Formula	Space group	System	Theory	δIS (Sn, rel. to CaSnO3 or SnO2) [mm/s]	Quadrupole splitting (QS) at the Sn site [mm/s]	zz component of the Sn electric-field-gradient tensor in its principal axis system [×10²¹ V/m²]	η of the EFG at Sn
tetragonal LaNiRhSnAs	P4/nmm, no. 129	119Sn Mössbauer resonance	r2SCAN	1.70	0.19	-2.30	0.00